Crystal, Symmetry, System, Functional, Remark, Result
tetragonal U3Si, -, -, r2SCAN meta-GGA, -, field gradient Vzz (Si) -0.14 ×10²¹ V/m²; field gradient's asymmetry (Si) 0.00
TiSnGeO6, P-31c, at 300 K, r2SCAN meta-GGA, -, lattice thermal conductivity 16 W/(m K); isotopically pure lattice thermal conductivity 16 W/(m K); lattice thermal conductivity in 100 nm grains 8.3 W/(m K); lattice thermal diffusivity 5.5 mm²/s; isochoric heat capacity 2.85 MJ/(m³ K); heat capacity weighted anharmonic linewidth percent of frequency 1.5
monoclinic CdSbBr, #11, in the unit cell of CdSbI, PET-OMAD-S+D3(BJ) (machine-learned potential), -, lowest optical phonon at the zone centre (negative if imaginary) 24.47 cm⁻¹
orthorhombic Pt2RuNi, #47, -, r2SCAN meta-GGA, -, "sizes of spin moments (with spin-orbit coupling, Ni) 0.80 μB; sizes of spin moments (with spin-orbit coupling, Ru) 0.92 μB"
orthorhombic SnCoMgO4, #74, evaluated at temperature T = 300 K, r2SCAN+U, -, lattice thermal conductivity (a) 21 W/(m K); lattice thermal conductivity (b) 25 W/(m K); lattice thermal conductivity (c) 20 W/(m K)
tetragonal AlGaSb2, #122, "Sb-site vacancy, in the growth limit that most favours this defect", r2SCAN+rVV10 with HSE06 band edges, -, formation energy with Fermi level at valence band top (charge +2) 3.16 eV; formation energy with Fermi level at valence band top (charge +1) 2.54 eV; formation energy with Fermi level at valence band top (charge 0) 3.16 eV; formation energy with Fermi level at valence band top (charge -1) 3.57 eV; formation energy with Fermi level at valence band top (charge -2) 4.43 eV; formation energy with Fermi level at valence band top (charge -3) 4.95 eV
monoclinic HfPuCl6, #12, -, r2SCAN+rVV10, -, "electrons per atom (filled shells, Cl 3p) 5.3; band centre from the Fermi level (filled shells, Cl 3p) -5.51 eV"
CoAl on Ge(001), -, -, r2SCAN meta-GGA, -, interface energy 1.20 J/m²
tetragonal BiAu2Sr2, #127, -, r2SCAN+rVV10, -, permittivity at 633 nm (ε1) 1.0; permittivity at 633 nm (ε2) 19
"P-43m Cu3VS4(110)/P42/nmc ZrO2(001) stack, fit 3", -, -, r2SCAN+rVV10, -, work of separation 0.734 J/m²; shortest distance across 1.89 Å; interface dipole -0.210 eV
tetragonal ZrHfCN, #109, -, DFT (PBEsol), -, lowest optical phonon at the zone centre (negative if imaginary) 158.3 cm⁻¹; resistivity from phonons at 300 K (in the basal plane) 10.43 μΩ cm; resistivity from phonons at 300 K (along c) 16.66 μΩ cm; electron-phonon coupling constant λ 0.392; electrons' mean free path at 300 K 10.37 nm
wurtzite GaN, P63mc, Na on Ga's site, HSE06 hybrid DFT, -, transition level above valence band (+1/0) 0.62 eV; transition level below conduction band (+1/0) 2.58 eV; transition level above valence band (0/-1) 0.90 eV; transition level below conduction band (0/-1) 2.30 eV; transition level above valence band (-1/-2) 1.26 eV; transition level below conduction band (-1/-2) 1.94 eV
orthorhombic ReSrO4, #63, -, r2SCAN meta-GGA, -, energy of formation -2.34 eV/atom
cubic MgTl2O4, #227, -, HSE06 hybrid DFT, -, computed band gap 1.70 eV
NbV2O6, Cc, -, r2SCAN+U, -, volume 11.9 Å³/atom
orthorhombic In5AuBa2, #63, -, r2SCAN meta-GGA, -, mean Bader charge (Ba) 1.24 e; mean Bader charge (Au) -1.12 e; mean Bader charge (In) -0.27 e
monoclinic Ag2Cl2F, #9, -, HSE06 hybrid DFT, -, computed gap of one spin 3.43 eV
hexagonal Ta6Sr3Si4O26, #189, -, r2SCAN meta-GGA, -, electron density of states mass 4.0 m_e; effective density of conduction states at 300 K 2e+20 per cm³; distance to the next conduction band 0.26 eV; hole mass 13 m_e; hole density of states mass 17 m_e; effective density of valence states at 300 K 1.8e+21 per cm³
tetragonal Ru4Nb5Hf3, #139, uniaxial strain ε = -2% along [001], DFT (PBEsol), -, lowest optical phonon at the zone centre (negative if imaginary) 77.57 cm⁻¹
tetragonal AuRu3Y4, #123, -, r2SCAN meta-GGA, -, interband ε2 (0.5 eV) 81; interband ε2 (0.75 eV) 46; interband ε2 (1 eV) 29; interband ε2 (1.25 eV) 20; interband ε2 (1.5 eV) 14; interband ε2 (2 eV) 12
InGaAs2(001) covered by PdSn, -, -, r2SCAN meta-GGA, -, interface energy 0.80 J/m²
W(110) coating on O-terminated PdCoO2(0001), -, -, r2SCAN+rVV10, this method failed its lab check, work of separation 4.11 J/m²; work of adhesion (at most twice the metal's surface energy) 4.11 J/m²; contact angle 87 degrees
a-Nb28.57O71.43, -, "H on the O site, arithmetic mean over sites, Fermi level at EV, with respect to molecular H2 and molecular O2", HSE06 hybrid DFT, this method failed its lab check; a learned potential made the glass; the carrier often lies away from the defect, formation energy (charge -1) 8.07 eV
triclinic TaHfSeTe3, #1, -, optB88-vdW, -, volume 28.8 Å³/atom
rhombohedral ScBi3O6, #148, -, r2SCAN meta-GGA, -, static permittivity 30.6
monoclinic Na2RbGd3S6, #12, -, r2SCAN meta-GGA, -, bulk modulus 45 GPa
Bi2AlS4I, C2/m, +2% biaxial strain in the (001) plane, r2SCAN meta-GGA, -, lattice constant a 12.40 Å; lattice constant b 3.908 Å; lattice constant c 10.14 Å; density 5.364 g/cm³; mean distance to the nearest neighbour 2.616 Å; shortest distance from S to its first shell of neighbours 2.343 Å
CuSb2F8, C2/m, -, r2SCAN+rVV10, -, gap slope with pressure -54.3 meV/GPa; computed gap slope with log volume 1.47 eV; computed least direct gap slope with log volume 1.57 eV; log moment slope with log volume 0.02; hydrostatic bulk modulus 27.1 GPa
tetragonal V2ZrCaO8, #119, Cr on the Zr site, r2SCAN with HSE06 band edges, -, transition level above valence band (+1/0) 0.89 eV; transition level below conduction band (+1/0) 3.09 eV; transition level above valence band (0/-1) 1.88 eV; transition level below conduction band (0/-1) 2.10 eV
CrB-type NbB, -, +0.75% isotropic strain within the (001) plane, DFT (PBEsol), -, "density of states within about 0.2 eV of the Fermi level 0.247 states/eV per atom; mean Fermi velocity 5.860 10⁵ m/s; energy relative to the unstrained cell 2.211 meV/atom; mean in-plane stress, positive in tension 4.294 GPa"
tetragonal Rh2CoV, #123, -, r2SCAN meta-GGA, -, resistivity times mean free path along worst axis 12.7 ×10⁻¹⁶ Ω m²; spin polarisation of current -42 %
ScFeCo2Sb2, Pmn21, -, r2SCAN meta-GGA, -, energy of formation -0.31 eV/atom